formula	theory	remark	insulator density [g/cc]	high-frequency dielectric constant of the insulator
amorphous Lu0.5Zr0.5O1.5N0.17 on Ge	r2SCAN	a learned potential made the glass; this method failed its lab check	7.410	4.453
a-Ga0.9Mg0.1O1.45/Ge	r2SCAN	a learned potential made the glass; this method failed its lab check	4.902	3.379
a-Dy2Sr2O5/GaN	r2SCAN	a learned potential made the glass	5.963	3.427
a-Zr0.6Ca0.4O1.6/GaN	r2SCAN	a learned potential made the glass	4.273	3.805